Simulation summary

At the r²SCAN+U+rVV10 level, manganese(II) bromide (P-3m1) shows a maximum local magnetic moment of 4.57 μB, a magnetisation μ_0M of 0.00 T and a ferromagnetic stabilization energy relative to the lowest competing magnetic order of -1 meV per magnetic atom. Experimentally, it has an ordered moment of 5 μB (trigonal, for Mn, 1.35 K).
At the r2SCAN meta-GGA level, Zr4Ir (I4/m) shows a mean atomic volume of 20.9 Å³/atom.